Computed values

When a Na₂Mn(SO₄)₂(1 1 1̄) slab (C2/c) (outermost layer Na, subsurface O, O and SO₂, from the bulk band edges) is calculated with r²SCAN+U, the surface electron affinity is 0.8 eV. When Li₂ZnW₂O₈ (P1̄) is calculated with r2SCAN meta-GGA, the vibrational free energy (50 K) is 72 meV/atom, the vibrational free energy (100 K) is 71 meV/atom, the vibrational free energy (200 K) is 62 meV/atom, the vibrational free energy (298 K) is 47 meV/atom, the vibrational free energy (600 K) is -35 meV/atom and the vibrational free energy (1000 K) is -199 meV/atom. We ran r²SCAN + SOC on NiPdAg (P4/nmm) and found that its orbital moments (spins along c, Ni) is 0.052 μB and its orbital moments (spins along a, Ni) is 0.056 μB. We ran r2SCAN meta-GGA on ScCo2Sb (Fm-3m) and found that its plasma frequency is 2.83 eV, its rms Fermi velocity is 5.32 ×10⁵ m/s, its resistivity times mean free path is 33.4 ×10⁻¹⁶ Ω m² and its spin polarisation of current is 100 %. When Cs5H3At2 (C2/m) is calculated with r²SCAN + SOC, the valence spin splitting is 0.00 meV, the valence spin splitting coefficient α is 0.00 eV Å, the conduction spin splitting is 0.00 meV and the conduction spin splitting coefficient α is 0.00 eV Å. We ran r²SCAN+rVV10 on Na2PuGeTe4 (P2/m) and found that its hole mass (at 4° from a) is 0.34 m_e, its hole mass (along b) is 0.73 m_e and its hole mass (at 4° from the normal to the ab plane) is 1.3 m_e. When SrIr₃Ge₂ (P6/mmm) is calculated with r2SCAN meta-GGA, the reflectance (450 nm) is 48 %, the reflectance (550 nm) is 64 %, the reflectance (633 nm) is 61 % and the reflectance (650 nm) is 62 %. When Ba2LaWO6 (C2/m) is calculated with r²SCAN+U, the shear modulus is 42.2 GPa, the Young's modulus is 114 GPa, the Poisson ratio is 0.35, the density is 7.17 g/cm³, the hydrostatic bulk modulus is 130 GPa and the universal anisotropy index is 1.2. When Al₂O₃ with a Re₃Si metal gate is calculated with r²SCAN with HSE06 band edges (remark: a learned potential made the glass; doubtful), the hole barrier is 4.138 eV. We ran r2SCAN meta-GGA on NiIrSi₂ (Pmm2) and found that its states at the Fermi level per eV per atom of its element (Ni 3d) is 0.26, its states at the Fermi level per eV per atom of its element (Ir 5d) is 0.42 and its states at the Fermi level per eV per atom of its element (Si 3p) is 0.16. We ran r²SCAN+rVV10 on SrCa3Se4 (P4/mmm) and found that its gap slope with pressure is -45.6 meV/GPa, its calculated gap slope with log volume is 2.36 eV, its calculated least direct gap slope with log volume is 2.36 eV and its hydrostatic bulk modulus is 51.7 GPa. We ran r²SCAN+rVV10 on CsPCl6 (R-3m) and found that its mean Bader basin volume (Cs) is 38.9 Å³, its mean Bader basin volume (P) is 6.9 Å³ and its mean Bader basin volume (Cl) is 29.2 Å³. We ran HSE06 hybrid DFT on LiCu3TiTe4 (P-43m) (+4.5% biaxial strain in the (111) plane) and found that its lowest optical phonon at the zone centre (negative if imaginary) is 55.74 cm⁻¹. When BaTi(AsO₄)₂ (P3̄) is calculated with r2SCAN meta-GGA, the electron mass (in the ab plane) is 2.4 m_e and the electron mass (along c) is 23 m_e. We ran r²SCAN+D4 on Bi₂SeO₆ (Ccce) and found that its energy of formation is -1.1 eV per atom. We ran r²SCAN+U on Al₂Ti₇O₁₅ (C2/m) and found that its nearest neighbours (Al–O) is 1.75 Å and its nearest neighbours (Ti–O) is 1.85 Å. We ran r2SCAN meta-GGA on Ba₂Pd₅Zn₁₂ (R3̄m) and found that its energy of formation is -0.4 eV per atom. When Sc₃Ni₇Si₄ (C2/m) is calculated with r2SCAN meta-GGA, the resistivity times mean free path along worst axis is 29.5 ×10⁻¹⁶ Ω m². When Cu4Ti7S16 (R3m) is calculated with r2SCAN meta-GGA, the mean Bader basin volume (Cu) is 12.8 Å³, the mean Bader basin volume (Ti) is 8.9 Å³ and the mean Bader basin volume (S) is 23.8 Å³. We ran r²SCAN+rVV10 on Fr4CdBi2 (R-3m) and found that its field gradient Vzz (Cd) is -26.8 ×10²¹ V/m², its field gradient's asymmetry (Cd) is 0.00, its field gradient Vzz (Bi) is 39.1 ×10²¹ V/m², its field gradient's asymmetry (Bi) is 0.00, its quadrupole coupling size (Bi) is 399 MHz and its highest NQR line (Bi) is 66.6 MHz. We ran vdW-DF3-opt2 on CrB-type vanadium monoboride (ε_biax = +2.4% in the (100) plane) and found that its lowest optical phonon at the zone centre (negative if imaginary) is 269.0 cm⁻¹. We ran r²SCAN+rVV10 on Ba₆Bi₂AsN (P2₁/c) and found that its elastic constant (C46) is 2.2 GPa. When SrPd₄Zn₈ (I4/mmm) is calculated with r2SCAN meta-GGA, the reflectance (450 nm) is 55 %, the reflectance (550 nm) is 67 %, the reflectance (633 nm) is 72 % and the reflectance (650 nm) is 73 %. When a Zr–Mg defect pair (Zr_Hf–Mg_Hf) in o-hafnium dioxide (Pca2₁) is calculated with PBE0 (remark: the host may rearrange around Mg_Hf–Zr_Hf(+1)), the transition level above valence band (+1/0) is 1.09 eV.